DFT results

[r2SCAN with the gap of HSE06, with independent particles] Al2TiSn3Ta2O16 in P2: largest principal value of the long-wavelength refractive index n_∞ = 2.09, effective single-oscillator energy = 8.8 eV
[r2SCAN with the gap of HSE06, with independent particles] Ca2TiSnSi2O10 in P-1: largest principal value of the long-wavelength refractive index n_∞ = 1.87, effective single-oscillator energy = 9.7 eV
[r2SCAN with the gap of HSE06, with independent particles] lanthanum zirconium tantalum oxide (LaZrTa3O11) in C2: largest principal value of the long-wavelength refractive index n_∞ = 2.09, effective single-oscillator energy = 8.9 eV